K₂PdSe₂ (Immm, #71), hole-type charge carriers | r²SCAN + SOC (remark: The undoped crystal's own electrons and holes change the coefficient by 10 μV/K or more up to 10¹⁹ per cm³ at 900 K, and the second set's often at heavier doping and lower temperature too. Those values, of which some even have their sign reversed, hang on the gap, and on giving electrons and holes the same relaxation time. r2SCAN usually makes a gap too narrow. HSE06 gives these bands a gap of 1.62 eV) | (S²σ/τ)_max at T = 300 K 33 ×10¹⁰ W/(m K² s) | (S²σ/τ)_max at T = 600 K 56 ×10¹⁰ W/(m K² s) | (S²σ/τ)_max at T = 900 K 69 ×10¹⁰ W/(m K² s)
Li2TaNbO6 (R3), holes | HSE06 + SOC | (S²σ/τ)_max at T = 300 K 19 ×10¹⁰ W/(m K² s) | (S²σ/τ)_max at T = 600 K 35 ×10¹⁰ W/(m K² s) | (S²σ/τ)_max at T = 900 K 40 ×10¹⁰ W/(m K² s)
BaGaGeH (P3m1, #156), hole-type charge carriers | HSE06 + SOC | peak relaxation-time-normalized power factor at 300 K with S at least 100 μV K⁻¹ in absolute value 4.7 ×10¹⁰ W/(m K² s) | peak relaxation-time-normalized power factor at 600 K with S at least 100 μV K⁻¹ in absolute value 26 ×10¹⁰ W/(m K² s)
B20 rhodium silicide, free carriers (electrons) | r²SCAN + SOC (remark: The undoped crystal's own electrons and holes change the coefficient by 10 μV/K or more up to 10²⁰ per cm³ at 300 K, up to 10²¹ at 600 K and up to 10²¹ at 900 K, and the second set's often at heavier doping and lower temperature too. Those values, of which some even have their sign reversed, hang on the overlap, and on giving electrons and holes the same relaxation time. HSE06 gives these bands no gap) | (S²σ/τ)_max at T = 300 K 2.4 ×10¹⁰ W/(m K² s) | (S²σ/τ)_max at T = 600 K 6.2 ×10¹⁰ W/(m K² s) | (S²σ/τ)_max at T = 900 K 8.4 ×10¹⁰ W/(m K² s)
TlNdS2 (R-3m), electrons | r²SCAN + SOC | (S²σ/τ)_max at T = 300 K 26 ×10¹⁰ W/(m K² s) | (S²σ/τ)_max at T = 600 K 53 ×10¹⁰ W/(m K² s) | (S²σ/τ)_max at T = 900 K 82 ×10¹⁰ W/(m K² s)
Li₂SrTa₂O₇ (I4/mmm, #139), hole-type charge carriers | r²SCAN + SOC | (S²σ/τ)_max at T = 300 K 15 ×10¹⁰ W/(m K² s) | (S²σ/τ)_max at T = 600 K 35 ×10¹⁰ W/(m K² s) | (S²σ/τ)_max at T = 900 K 48 ×10¹⁰ W/(m K² s)
protactinium oxytribromide (C2/m, #12), hole-type charge carriers | HSE06 + SOC | (S²σ/τ)_max at T = 300 K 7.5 ×10¹⁰ W/(m K² s) | (S²σ/τ)_max at T = 600 K 12 ×10¹⁰ W/(m K² s) | (S²σ/τ)_max at T = 900 K 16 ×10¹⁰ W/(m K² s)
K₂AuBi (Cmcm, #63), free carriers (electrons) | HSE06 + SOC | (S²σ/τ)_max at T = 300 K 7.4 ×10¹⁰ W/(m K² s) | (S²σ/τ)_max at T = 600 K 23 ×10¹⁰ W/(m K² s) | (S²σ/τ)_max at T = 900 K 44 ×10¹⁰ W/(m K² s)
Ca5Nb4O15 (P-3m1), electrons | r²SCAN + SOC | (S²σ/τ)_max at T = 300 K 20 ×10¹⁰ W/(m K² s) | (S²σ/τ)_max at T = 600 K 43 ×10¹⁰ W/(m K² s) | (S²σ/τ)_max at T = 900 K 56 ×10¹⁰ W/(m K² s)
Mg3Zr2TiN6 (C2/m), holes | HSE06 + SOC | (S²σ/τ)_max at T = 300 K 16 ×10¹⁰ W/(m K² s) | (S²σ/τ)_max at T = 600 K 47 ×10¹⁰ W/(m K² s) | (S²σ/τ)_max at T = 900 K 76 ×10¹⁰ W/(m K² s)
CdUO4 (Cmmm), holes | HSE06 + SOC | (S²σ/τ)_max at T = 300 K 19 ×10¹⁰ W/(m K² s) | (S²σ/τ)_max at T = 600 K 27 ×10¹⁰ W/(m K² s) | (S²σ/τ)_max at T = 900 K 28 ×10¹⁰ W/(m K² s)
CaIr2P2 (P3221), electrons | r²SCAN + SOC (remark: The undoped crystal's own electrons and holes change the coefficient by 10 μV/K or more up to 10¹⁸ per cm³ at 300 K, up to 10¹⁹ at 600 K and up to 10²⁰ at 900 K, and the second set's often at heavier doping and lower temperature too. Those values hang on the gap, and on giving electrons and holes the same relaxation time. r2SCAN usually makes a gap too narrow. HSE06 gives these bands a gap of 0.57 eV) | peak relaxation-time-normalized power factor at 300 K with S at least 100 μV K⁻¹ in absolute value 18 ×10¹⁰ W/(m K² s)
SrCaF4 (R-3m), electrons | r²SCAN + SOC | (S²σ/τ)_max at T = 300 K 3.1 ×10¹⁰ W/(m K² s) | (S²σ/τ)_max at T = 600 K 8.6 ×10¹⁰ W/(m K² s) | (S²σ/τ)_max at T = 900 K 15 ×10¹⁰ W/(m K² s)
ferroelectric LiNbO3 (R3c), electrons | HSE06 + SOC | (S²σ/τ)_max at T = 300 K 43 ×10¹⁰ W/(m K² s) | (S²σ/τ)_max at T = 600 K 73 ×10¹⁰ W/(m K² s) | (S²σ/τ)_max at T = 900 K 81 ×10¹⁰ W/(m K² s)
Cu₂ZnSnTe₂Se₂ (Fmm2, #42), hole-type charge carriers | r²SCAN + SOC (remark: The undoped crystal's own electrons and holes change the coefficient by 10 μV/K or more up to 10²⁰ per cm³ at 300 K, up to 10²⁰ at 600 K and up to 10²¹ at 900 K, and the second set's often at heavier doping and lower temperature too. Those values hang on the overlap, and on giving electrons and holes the same relaxation time. r2SCAN can close a real gap. HSE06 gives these bands a gap of 0.19 eV) | (S²σ/τ)_max at T = 300 K 9.5 ×10¹⁰ W/(m K² s) | (S²σ/τ)_max at T = 600 K 30 ×10¹⁰ W/(m K² s) | (S²σ/τ)_max at T = 900 K 48 ×10¹⁰ W/(m K² s)
GaGeAsS (P3m1, #156), hole-type charge carriers | HSE06 + SOC | (S²σ/τ)_max at T = 300 K 6.0 ×10¹⁰ W/(m K² s) | (S²σ/τ)_max at T = 600 K 15 ×10¹⁰ W/(m K² s) | (S²σ/τ)_max at T = 900 K 26 ×10¹⁰ W/(m K² s)
Ag₂ZnGeS₄ (Pmn2₁, #31), hole-type charge carriers | r²SCAN + SOC (remark: The undoped crystal's own electrons and holes change the coefficient by 10 μV/K or more up to 10¹⁸ per cm³ at 900 K, and the second set's often at heavier doping and lower temperature too. Those values hang on the gap, and on giving electrons and holes the same relaxation time. r2SCAN usually makes a gap too narrow. HSE06 gives these bands a gap of 1.89 eV) | peak relaxation-time-normalized power factor at 300 K with S at least 100 μV K⁻¹ in absolute value 8.8 ×10¹⁰ W/(m K² s)
potassium chlorochromate (P2₁/c, #14), free carriers (electrons) | r²SCAN + SOC (remark: The electrons are so heavy that they may hop rather than move in bands, which the calculation assumes) | (S²σ/τ)_max at T = 300 K 4.2 ×10¹⁰ W/(m K² s) | (S²σ/τ)_max at T = 600 K 4.6 ×10¹⁰ W/(m K² s)
BaLaCuSe₃ (Cmcm, #63), hole-type charge carriers | HSE06 + SOC | (S²σ/τ)_max at T = 300 K 6.4 ×10¹⁰ W/(m K² s) | (S²σ/τ)_max at T = 600 K 15 ×10¹⁰ W/(m K² s) | (S²σ/τ)_max at T = 900 K 24 ×10¹⁰ W/(m K² s)
BeZnSi₂P₄ (I-4, #82), hole-type charge carriers | HSE06 + SOC | (S²σ/τ)_max at T = 300 K 19 ×10¹⁰ W/(m K² s) | (S²σ/τ)_max at T = 600 K 54 ×10¹⁰ W/(m K² s) | (S²σ/τ)_max at T = 900 K 94 ×10¹⁰ W/(m K² s)
Ga₈SbAs₇ (F-43m, #216), hole-type charge carriers | r²SCAN + SOC (remark: The undoped crystal's own electrons and holes change the coefficient by 10 μV/K or more up to 10¹⁸ per cm³ at 600 K and up to 10¹⁹ at 900 K, and the second set's often at heavier doping and lower temperature too. Those values, of which some even have their sign reversed, hang on the gap, and on giving electrons and holes the same relaxation time. r2SCAN usually makes a gap too narrow. HSE06 gives these bands a gap of 0.83 eV) | peak relaxation-time-normalized power factor at 300 K with S at least 100 μV K⁻¹ in absolute value 5.0 ×10¹⁰ W/(m K² s) | peak relaxation-time-normalized power factor at 600 K with S at least 100 μV K⁻¹ in absolute value 21 ×10¹⁰ W/(m K² s)
Lu₂TiO₅ (Cmcm, #63), hole-type charge carriers | r²SCAN + SOC | (S²σ/τ)_max at T = 300 K 9.2 ×10¹⁰ W/(m K² s) | (S²σ/τ)_max at T = 600 K 13 ×10¹⁰ W/(m K² s) | (S²σ/τ)_max at T = 900 K 14 ×10¹⁰ W/(m K² s)
isokite (CaMg(PO₄)F), free carriers (electrons) | r²SCAN + SOC | (S²σ/τ)_max at T = 300 K 3.0 ×10¹⁰ W/(m K² s) | (S²σ/τ)_max at T = 600 K 8.2 ×10¹⁰ W/(m K² s) | (S²σ/τ)_max at T = 900 K 15 ×10¹⁰ W/(m K² s)
BaMgSi (Pnma, #62), free carriers (electrons) | HSE06 + SOC | (S²σ/τ)_max at T = 300 K 6.9 ×10¹⁰ W/(m K² s) | (S²σ/τ)_max at T = 600 K 24 ×10¹⁰ W/(m K² s) | (S²σ/τ)_max at T = 900 K 43 ×10¹⁰ W/(m K² s)
CuSnSeF (P4/nmm, #129), free carriers (electrons) | r²SCAN + SOC (remark: The undoped crystal's own electrons and holes change the coefficient by 10 μV/K or more up to 10¹⁸ per cm³ at 600 K and up to 10¹⁹ at 900 K, and the second set's often at heavier doping and lower temperature too. Those values hang on the gap, and on giving electrons and holes the same relaxation time. r2SCAN usually makes a gap too narrow. HSE06 gives these bands a gap of 1.23 eV) | (S²σ/τ)_max at T = 300 K 17 ×10¹⁰ W/(m K² s) | (S²σ/τ)_max at T = 600 K 53 ×10¹⁰ W/(m K² s) | (S²σ/τ)_max at T = 900 K 94 ×10¹⁰ W/(m K² s)
alpha-zirconium oxide phosphate, hole-type charge carriers | r²SCAN + SOC | (S²σ/τ)_max at T = 300 K 10 ×10¹⁰ W/(m K² s) | (S²σ/τ)_max at T = 600 K 18 ×10¹⁰ W/(m K² s) | (S²σ/τ)_max at T = 900 K 21 ×10¹⁰ W/(m K² s)
MgAgAs-type LuNiSb, hole-type charge carriers | HSE06 + SOC | (S²σ/τ)_max at T = 300 K 6.2 ×10¹⁰ W/(m K² s) | (S²σ/τ)_max at T = 600 K 20 ×10¹⁰ W/(m K² s) | (S²σ/τ)_max at T = 900 K 37 ×10¹⁰ W/(m K² s)
Sr₂OI₂ (Ibam, #72), free carriers (electrons) | r²SCAN + SOC | peak relaxation-time-normalized power factor at 600 K with S at least 100 μV K⁻¹ in absolute value 8.9 ×10¹⁰ W/(m K² s) | peak relaxation-time-normalized power factor at 900 K with S at least 100 μV K⁻¹ in absolute value 19 ×10¹⁰ W/(m K² s)
ZnInAlTe3Se (P1), holes | r²SCAN + SOC | (S²σ/τ)_max at T = 300 K 11 ×10¹⁰ W/(m K² s) | (S²σ/τ)_max at T = 600 K 32 ×10¹⁰ W/(m K² s) | (S²σ/τ)_max at T = 900 K 51 ×10¹⁰ W/(m K² s)
pyrochlore yttrium dititanate, free carriers (electrons) | HSE06 + SOC | peak relaxation-time-normalized power factor at 300 K with S at least 100 μV K⁻¹ in absolute value 7.4 ×10¹⁰ W/(m K² s)
Sr₂Bi₂O₂Se₃ (C2/m, #12), free carriers (electrons) | r²SCAN + SOC (remark: The undoped crystal's own electrons and holes change the coefficient by 10 μV/K or more up to 10¹⁸ per cm³ at 900 K, and the second set's often at heavier doping and lower temperature too. Those values hang on the gap, and on giving electrons and holes the same relaxation time. r2SCAN usually makes a gap too narrow. HSE06 gives these bands a gap of 1.24 eV) | (S²σ/τ)_max at T = 300 K 15 ×10¹⁰ W/(m K² s) | (S²σ/τ)_max at T = 600 K 26 ×10¹⁰ W/(m K² s) | (S²σ/τ)_max at T = 900 K 37 ×10¹⁰ W/(m K² s)
GaSe2 (P-1), holes | r²SCAN + SOC (remark: The undoped crystal's own electrons and holes change the coefficient by 10 μV/K or more up to 10¹⁸ per cm³ at 600 K and up to 10¹⁹ at 900 K, and the second set's often at heavier doping and lower temperature too. Those values, of which some even have their sign reversed, hang on the gap, and on giving electrons and holes the same relaxation time. r2SCAN usually makes a gap too narrow. HSE06 gives these bands a gap of 1.34 eV) | (S²σ/τ)_max at T = 300 K 14 ×10¹⁰ W/(m K² s) | (S²σ/τ)_max at T = 600 K 24 ×10¹⁰ W/(m K² s) | (S²σ/τ)_max at T = 900 K 29 ×10¹⁰ W/(m K² s)